Compound & Symmetry & Functional & Formation enthalpy [eV/atom] \\
\hline
AlYAu$_{2}$ & Fm$\bar{3}$m & DFT-HSE06 & -0.75 \\
Mg$_{3}$Y$_{6}$AlIn$_{2}$ & Immm & PET-OMat-S (machine-learned potential) & -0.34 \\